According to DFT (r2SCAN), YCuW2O8 (P-1, No. 2) has a calculated bandgap of 1.33 eV.

According to HSE03, the (100) surface of InAlTe3 (P21/c) (12.4 Å film) has a calculated bandgap of 1.49 eV.